Calculated properties

A dilute Si impurity in Mn-Cu compound MnCu7 (Fm-3m) was studied in DFT-r2SCAN (remark: it replaces Mn; with a chemical potential of -0.18 eV for the replaced atom), where its heat of solution from its element equals -0.68 eV. Sr2CuInO3S (P4/nmm) was studied in DFT-r2SCAN, where its nearest neighbours (In–O) equals 2.08 Å, its nearest neighbours (Sr–O) equals 2.36 Å and its nearest neighbours (Cu–S) equals 2.43 Å.